Simulation summary

We ran r2SCAN on rhombohedral Rh2Ge3Te3 [R-3] and found that its cell volume V (hexagonal axes) is 1093 Å³ and its number of atoms in the cell is 48. We ran revPBE on L21 Ni2MnSi and found that its cell volume V (16 atoms) is 189.7 Å³ and its volume per atom is 11.86 Å³. We ran HSE06 on tetragonal PrTeF [P4/nmm] and found that its cell volume V is 134.9 Å³ and its number of formula units Z is 2. We ran WC on InSb (indium monoantimonide) and found that its cell volume V (8 atoms) is 281.6 Å³. When trigonal W2Mo [P-3m1] is calculated with PET-OMAD-S (machine-learned potential), the cell volume V is 46.77 Å³, the number of atoms in the cell is 3 and the volume per atom is 15.59 Å³. When tetragonal HfZrTiAl [I-4m2] is calculated with r2SCAN, the cell volume V is 155.8 Å³ and the number of atoms in the cell is 8. We ran PBE on rock-salt zirconium(III) nitride [Fm-3m] and found that its cell volume V (8 atoms) is 96.99 Å³. We ran r2SCAN on orthorhombic CaPd5Si3 [Pnma] and found that its cell volume V is 569.2 Å³, its number of formula units Z is 4 and its volume per atom is 15.81 Å³. We ran PET-MAD-S 1.6 (machine-learned potential) on monoclinic GeSiO4 [P21/c] and found that its cell volume V is 102.4 Å³ and its number of atoms in the cell is 12. When Heusler LiNi2Sn is calculated with r2SCAN, the cell volume V (16 atoms) is 210.5 Å³. When chalcopyrite cadmium tin diarsenide [I-42d] is calculated with PBE, the cell volume V (Z = 4) is 468.3 Å³. When orthorhombic BN (boron nitride) [Fmm2] is calculated with r²SCAN+rVV10, the cell volume V is 70.81 Å³ and the number of atoms in the cell is 8. When LuZrCo4B4 [P4/mmm] is calculated with r2SCAN, the cell volume V (Z = 1) is 106.3 Å³. When hcp aluminium is calculated with PBE, the cell volume V (2 atoms) is 33.27 Å³ and the volume per atom is 16.63 Å³. When tetragonal MoCoAl5 [P4/mmm] is calculated with r2SCAN, the cell volume V is 103.6 Å³ and the number of formula units Z is 1. When pyrite-type rhodium diselenide is calculated with vdW-DF2, the cell volume V (Z = 4) is 253.6 Å³. When Rb2CuF5 [P4/mmm] is calculated with r²SCAN+rVV10 (remark: not the ground state), the cell volume V (Z = 1) is 142.2 Å³ and the volume per atom is 17.77 Å³. We ran MS-PBEl on orthorhombic TlLiCu2Br4 [I222] and found that its cell volume V (Z = 2) is 498.4 Å³ and its volume per atom is 31.15 Å³. We ran r²SCAN+U on triclinic Cu3GaV4O14 [P1] and found that its cell volume V is 286.9 Å³ and its number of atoms in the cell is 22. We ran r²SCAN+rVV10 on C12H32Br2CoO10 [P-1] and found that its cell volume V (57 atoms) is 507.9 Å³ and its volume per atom is 8.910 Å³. When NiCr2ZrO6 [P-3m1] is calculated with r²SCAN+U, the cell volume V is 127.5 Å³ and the number of atoms in the cell is 10. When trigonal Ni2In2Bi [P3m1] is calculated with MACE-MPA-0 (machine-learned potential), the cell volume V is 200.6 Å³, the number of atoms in the cell is 10 and the volume per atom is 20.06 Å³. When monoclinic Cu2MgSiSe2Te2 [C2] is calculated with PBEsol, the cell volume V (16 atoms) is 388.0 Å³ and the volume per atom is 24.25 Å³. We ran PW91 on γ-TiCu [P4/nmm] and found that its cell volume V is 57.29 Å³ and its number of atoms in the cell is 4. When tetragonal BaSrNb2O6 [P4/mmm] is calculated with LDA, the cell volume V (10 atoms) is 129.6 Å³ and the volume per atom is 12.96 Å³. We ran r²SCAN+rVV10 on RuI3 [P63/mcm] and found that its cell volume V is 260.2 Å³ and its number of atoms in the cell is 8. We ran PBE+D3(BJ) on hexagonal NbWMo2S8 [P-6m2] and found that its cell volume V is 211.1 Å³, its number of formula units Z is 1 and its volume per atom is 17.59 Å³. We ran PBEsol on Zr10AlGaSi6 [P-31m] and found that its cell volume V (18 atoms) is 324.9 Å³. When orthorhombic InAl2P3 [Cmc21] is calculated with PBE, the cell volume V (24 atoms) is 539.7 Å³. When monoclinic Ba2LaNbO6 [C2/m] is calculated with r2SCAN, the cell volume V (20 atoms) is 323.8 Å³ and the volume per atom is 16.19 Å³. We ran PBEsol on tetragonal Au3Ag [I4/mmm] and found that its cell volume V (Z = 2) is 135.1 Å³ and its volume per atom is 16.89 Å³. We ran r2SCAN on tetragonal Ti2FeIr4Zn [P4/mmm] and found that its cell volume V (8 atoms) is 113.1 Å³.